Calculated properties

* Ag3 Nb1 S4 (P-43m, cubic): DFT-r2SCAN unit cell volume (8 atoms) 188.2 Å³